BN on SnS2 by r2SCAN+rVV10 -> interlayer binding energy 14.7 meV Å⁻², d_int 3.44 angstrom, interface dipole barrier -0.137 eV
platinum disulfide/tungsten diselenide van der Waals heterostructure by r2SCAN+rVV10 -> interlayer binding energy 16.02 meV Å⁻², d_int 3.453 angstrom, interface dipole barrier 0.073 eV
platinum ditelluride/molybdenum ditelluride van der Waals heterostructure by r2SCAN+rVV10 -> interlayer binding energy 15.61 meV Å⁻², d_int 3.832 angstrom, interface dipole barrier 0.114 eV
MoSeTe/palladium disulfide van der Waals heterostructure by r2SCAN+rVV10 -> interlayer binding energy 16.9 meV Å⁻², d_int 3.49 angstrom, interface dipole barrier -0.0682 eV
Bi₂Te₂Se/hafnium nitride bromide van der Waals heterostructure by r2SCAN+rVV10 -> interlayer binding energy 13.34 meV Å⁻², d_int 3.604 angstrom
antimony telluride/hafnium nitride bromide van der Waals heterostructure by r2SCAN+rVV10 -> interlayer binding energy 13.7 meV Å⁻², d_int 3.63 angstrom, interface dipole barrier 0.0724 eV
PtTeSe/palladium diselenide van der Waals heterostructure by r2SCAN+rVV10 -> interlayer binding energy 16.64 meV Å⁻², d_int 3.153 angstrom, interface dipole barrier 0.144 eV
HfS3 on GaS by r2SCAN+rVV10 -> interlayer binding energy 14.96 meV Å⁻², d_int 3.428 angstrom, interface dipole barrier -0.009 eV
BiOI on WS2 by r2SCAN+rVV10 -> interlayer binding energy 14.20 meV Å⁻², d_int 3.614 angstrom, interface dipole barrier -0.049 eV
BiClTe on HfNCl by r2SCAN+rVV10 -> interlayer binding energy 11.43 meV Å⁻², d_int 3.589 angstrom, interface dipole barrier 0.076 eV
HfSeS/Mo₀.₂₅W₀.₇₅Se₂ van der Waals heterostructure by r2SCAN+rVV10 -> interlayer binding energy 15.57 meV Å⁻², d_int 3.42 angstrom, interface dipole barrier 0.053 eV
MoTeS/ZrSeS van der Waals heterostructure by r2SCAN+rVV10 -> interlayer binding energy 15.5 meV Å⁻², d_int 3.29 angstrom, interface dipole barrier -0.00241 eV
Mo₀.₇₅W₀.₂₅Te₂/molybdenum disulfide van der Waals heterostructure by r2SCAN+rVV10 -> interlayer binding energy 17.6 meV Å⁻², d_int 3.64 angstrom, interface dipole barrier -0.101 eV
BN on HfSe2 by r2SCAN+rVV10 -> interlayer binding energy 14.9 meV Å⁻², d_int 3.49 angstrom, interface dipole barrier -0.142 eV
ZrSSe on PtSTe by r2SCAN+rVV10 (remark: unreliable, as it has next to no gap) -> interlayer binding energy 15.0 meV Å⁻², d_int 3.60 angstrom, interface dipole barrier 0.297 eV
cadmium chloride/antimony telluride van der Waals heterostructure by r2SCAN+rVV10 -> interlayer binding energy 10.6 meV Å⁻², d_int 3.58 angstrom, interface dipole barrier -0.0419 eV
lanthanum oxychloride/zirconium triselenide van der Waals heterostructure by r2SCAN+rVV10 -> interlayer binding energy 12.7 meV Å⁻², d_int 3.43 angstrom, interface dipole barrier -0.0256 eV
PtO2 on TeO2 by r2SCAN+rVV10 -> interlayer binding energy 17.2 meV Å⁻², d_int 2.68 angstrom, interface dipole barrier 0.163 eV
molybdenum diselenide/hafnium nitride chloride van der Waals heterostructure by r2SCAN+rVV10 -> interlayer binding energy 14.52 meV Å⁻², d_int 3.437 angstrom, interface dipole barrier 0.108 eV
WTeSe/Mo₀.₅W₀.₅Te₂ van der Waals heterostructure by r2SCAN+rVV10 -> interlayer binding energy 17.45 meV Å⁻², d_int 3.691 angstrom, interface dipole barrier 0.065 eV
MoSe2 on SiH by r2SCAN+rVV10 -> interlayer binding energy 9.86 meV Å⁻², d_int 2.75 angstrom, interface dipole barrier 0.0351 eV
bismuth telluroiodide/molybdenum disulfide van der Waals heterostructure by r2SCAN+rVV10 -> interlayer binding energy 13.41 meV Å⁻², d_int 3.549 angstrom, interface dipole barrier -0.066 eV
ZrSeS/WSi₂N₄ van der Waals heterostructure by r2SCAN+rVV10 -> interlayer binding energy 16.8 meV Å⁻², d_int 3.30 angstrom, interface dipole barrier 0.115 eV
tungsten disulfide/zirconium disulfide van der Waals heterostructure by r2SCAN+rVV10 -> interlayer binding energy 15.70 meV Å⁻², d_int 3.371 angstrom, interface dipole barrier -0.057 eV